First-principles data

Compound; Space group; Case; Functional; Remark; Result; observed
a-Si0.84Ta0.16O1.362N0.479; -; -; a learned potential; -; "mass density ρ_m 3.406 g cm⁻³; number density 71.879 atoms/nm³; mean cationic coordination number 4.150"; -
WNb; Cmmm; -; r2SCAN meta-GGA; -; "D_calc 13.73 g cm⁻³; energy relative to the most stable decomposition products 18 meV per atom; cohesive energy of the solid 7.23 eV atom⁻¹; D(E_F) 0.61 per eV per atom"; -
amorphous Co68Nb18Sc14; -; -; r2SCAN meta-GGA; a learned potential made the glass; material density 7.73 g cm⁻³; -
Zr57Pd43 amorphous alloy (at.%); -; -; r2SCAN meta-GGA; a learned potential made the glass; "material density 8.322 g cm⁻³; average atomic coordination 12.223; mean bond length 3.031 Å; E_form -0.494 eV atom⁻¹"; -
Al2Cu2Se3S; C2; -; r2SCAN+rVV10; -; "D_calc 4.55 g cm⁻³; energy relative to the most stable decomposition products 4 meV per atom; cohesive energy of the solid 4.16 eV atom⁻¹"; -
NaBC; P-6m2; -; r2SCAN meta-GGA; -; "D_calc 2.68 g cm⁻³; energy relative to the most stable decomposition products 27 meV per atom; cohesive energy of the solid 5.07 eV atom⁻¹"; -
a-Ge24Si36Te40 (at.%); -; -; r2SCAN+rVV10; a learned potential made the glass; "material density 4.535 g cm⁻³; Young's modulus 39.994 GPa; average atomic coordination 3.213; mean bond length 2.512 Å; E_form 0.087 eV atom⁻¹"; -
Mg2BiSbO6; R3; -; r2SCAN meta-GGA; -; "D_calc 6.61 g cm⁻³; energy relative to the most stable decomposition products 40 meV per atom; cohesive energy of the solid 4.59 eV atom⁻¹"; -
CoW6Ti3; P4/mmm; -; r2SCAN meta-GGA; -; "D_calc 14.07 g cm⁻³; energy relative to the most stable decomposition products 52 meV per atom; cohesive energy of the solid 6.75 eV atom⁻¹; D(E_F) 0.50 per eV per atom"; -
amorphous Sb44Se56; -; -; r2SCAN+rVV10; a learned potential made the glass; material density 5.27 g cm⁻³; -
SnNbNi2; Cmcm; treated as non-magnetic; r2SCAN meta-GGA; -; "D_calc 8.95 g cm⁻³; cohesive energy of the solid 4.92 eV atom⁻¹; D(E_F) 0.51 per eV per atom"; SnNbNi2 (AlCu2Mn type, Fm-3m): density 9.34 g/cm³ (powder, X-ray density)
amorphous Si80Al20 oxynitride with 71% N; -; -; r2SCAN+rVV10; a learned potential made the glass; "material density 3.009 g cm⁻³; Young's modulus 220.898 GPa; mean cationic coordination number ⟨CN⟩ 4.055; mean bond length 1.751 Å; E_form -1.606 eV atom⁻¹"; -
Pd9TaSc2; P4/mmm; -; r2SCAN meta-GGA; -; "D_calc 10.97 g cm⁻³; energy relative to the most stable decomposition products -10 meV per atom; cohesive energy of the solid 5.18 eV atom⁻¹; D(E_F) 0.15 per eV per atom"; -
Ti6Re2Os3Hg5; P4/mmm; -; r2SCAN+rVV10; -; "D_calc 13.34 g cm⁻³; cohesive energy of the solid 5.10 eV atom⁻¹; D(E_F) 0.341 per eV per atom"; -
ScNiBeO4; Pnma; -; r2SCAN+U; -; D_calc 4.36 g cm⁻³; -
NiAs-type MgSe; -; -; r2SCAN+rVV10; -; "D_calc 4.21 g cm⁻³; energy relative to the most stable decomposition products 13 meV per atom; cohesive energy of the solid 3.72 eV atom⁻¹"; "MgSe (phase not stated): cohesive energy 662 kJ/mol (heats of formation); MgSe (rock salt, Fm-3m): density 4.21 g/cm³"
AlSbSiO6; P3; -; r2SCAN+rVV10; -; "D_calc 4.16 g cm⁻³; energy relative to the most stable decomposition products 84 meV per atom; cohesive energy of the solid 5.69 eV atom⁻¹"; -
amorphous As25Se70S5; -; -; r2SCAN+rVV10; a learned potential made the glass; material density 4.23 g cm⁻³; -
a-(HfO2)0.444(SiO2)0.321(Nb2O5)0.142(Y2O3)0.093; -; -; r2SCAN+rVV10; a learned potential made the glass; "material density 5.868 g cm⁻³; Young's modulus 98.1 GPa; mean cationic coordination number ⟨CN⟩ 5.64; mean bond length 2.022 Å; E_form -3.33 eV atom⁻¹"; -
Mo43Ta35W22 amorphous alloy (at.%); -; -; r2SCAN meta-GGA; a learned potential made the glass; "material density 14.123 g cm⁻³; average atomic coordination 12.909; mean bond length 2.933 Å; E_form 0.249 eV atom⁻¹"; -
rock-salt TiN; Fm-3m; -; DFT (PBEsol); -; "D_calc 5.53 g cm⁻³; energy relative to the most stable decomposition products -76 meV per atom; D(E_F) 0.40 per eV per atom"; density 5.4 g/cm³ (face-centred cubic, 298 K)
amorphous Zn54Hf19In16Ge11 oxide; -; -; r2SCAN+rVV10; a learned potential made the glass; "material density 6.568 g cm⁻³; Young's modulus 94.175 GPa; mean cationic coordination number ⟨CN⟩ 4.873; mean bond length 2.029 Å; E_form -2.123 eV atom⁻¹"; -
Mg2Sr3BaS4Br4; Amm2; -; HSE06 hybrid DFT; -; "D_calc 3.838 g cm⁻³; average nearest-neighbour interatomic distance 2.781 Å; cell length a 6.958 Å; lattice constant b 6.957 Å; cell parameter along the c axis 16.03 Å; average distance between Ba and its 14 nearest neighbours 3.594 Å"; -
a-(SnO2)0.537(Ga2O3)0.181(In2O3)0.161(ZnO)0.121; -; -; r2SCAN+rVV10; a learned potential made the glass; "material density 6.304 g cm⁻³; Young's modulus 122.081 GPa; mean cationic coordination number ⟨CN⟩ 5.372; mean bond length 2.048 Å; E_form -1.811 eV atom⁻¹"; -
amorphous In77Si17Ge6 oxide; -; -; r2SCAN+rVV10; a learned potential made the glass; material density 6.01 g cm⁻³; -
amorphous Co32B31Ni29Si8; -; -; r2SCAN meta-GGA; a learned potential made the glass; "material density 7.570 g cm⁻³; average atomic coordination 11.465; mean bond length 2.326 Å; E_form -0.130 eV atom⁻¹"; -
BiAl2Rb2AsH2; Pm; superlattice with 1/1 periodicity; HSE06 hybrid DFT; -; "D_calc 4.050 g cm⁻³; average nearest-neighbour interatomic distance 2.169 Å; cell length a 7.001 Å; lattice constant b 4.280 Å; cell parameter along the c axis 7.451 Å; β (conventional cell) 110.2 °"; -
a-(In2O3)0.316(SnO2)0.263(WO3)0.263(ZnO)0.158; -; -; r2SCAN+rVV10; a learned potential made the glass; "material density 6.712 g cm⁻³; Young's modulus 86.607 GPa; mean cationic coordination number ⟨CN⟩ 5.388; mean bond length 2.054 Å; E_form -1.890 eV atom⁻¹"; -
La3WO9B; P63; -; r2SCAN meta-GGA; -; D_calc 6.60 g cm⁻³; -
HoMn12; I-4m2; -; r2SCAN meta-GGA; -; "D_calc 6.65 g cm⁻³; energy relative to the most stable decomposition products 14 meV per atom; D(E_F) 0.35 per eV per atom"; -
RbVF3; P63cm; -; r2SCAN+U; -; D_calc 3.81 g cm⁻³; -
Heusler FeCo2Ge; -; -; revTPSS; -; "D_calc 9.02 g cm⁻³; D(E_F) 0.53 per eV per atom"; -